Calculated properties

Q: What does DFT (r2SCAN) give for Fe2GaNi5 (Fmmm, orthorhombic)?
A: The E_hull is 30 meV per atom, the cohesive energy E_c is 4.60 eV per atom, the D(E_F) is 0.61 per eV per atom, the unrenormalised electronic heat capacity coefficient is 11.60 mJ/(mol K²) and the crystal density is 8.82 g/cc.

Task: estimate the DFT (r2SCAN) result for Mg2Pd8Sb (C2/m, monoclinic).
Answer: E_hull 25 meV per atom, cohesive energy E_c 3.99 eV per atom, D(E_F) 0.36 per eV per atom, unrenormalised electronic heat capacity coefficient 9.3 mJ/(mol K²), crystal density 9.85 g/cc and DFT+SOC formation energy -0.464 eV per atom

Q: What does DFT (r2SCAN) give for CHfNTa (R3m, rhombohedral)?
A: The E_hull is 65 meV per atom, the cohesive energy E_c is 7.92 eV per atom, the D(E_F) is 0.29 per eV per atom, the unrenormalised electronic heat capacity coefficient is 2.68 mJ/(mol K²), the crystal density is 14 g/cc and the DFT+SOC formation energy is -1.232 eV per atom.

Task: estimate the DFT (r2SCAN) result for Pd8RhZn2 (C2/m, monoclinic).
Answer: E_hull 42 meV per atom, cohesive energy E_c 3.97 eV per atom, D(E_F) 0.97 per eV per atom, unrenormalised electronic heat capacity coefficient 25.1 mJ/(mol K²) and crystal density 11.27 g/cc